At the DFT-HSE06 level, HfZrSi2As2 (P4mm) shows a calculated band gap of 0.00 eV.
According to PBEsol+DMFT, W2Mo2CrN5 (P3m1) has a calculated band gap of 0.00 eV.